Simulation summary

Crystal & Space group & System & Theory & Result \\
\hline
Fe2P-type dipalladium silicide & - & -1.5% uniaxial strain along [11-20] & TM & density of states N(E) averaged over approximately EF ± 0.2 eV 0.217 states/eV per atom \\
Sc-Ag-Pd-Al compound Sc4Ag2PdAl & R-3m & - & PBEsol & density of states N(E) averaged over approximately EF ± 0.2 eV 0.791 states/eV per atom; arithmetic mean of the Voigt and Reuss shear moduli 35.69 GPa; Hill-averaged Young's modulus 95.26 GPa; elastic stiffness constant C11 151.9 GPa; elastic stiffness constant C12 79.03 GPa; elastic stiffness constant C13 56.71 GPa \\